Calculated properties

BiSb2S3 (P-3m1) by r2SCAN+rVV10 → transmittance of daylight through a film 10 nm thick 24 %, plasmonic quality −ε1/ε2 at 1550 nm 0.00, reflectance at 1550 nm 40 %, contrast of the reflectance between polarisations at 1550 nm 0 points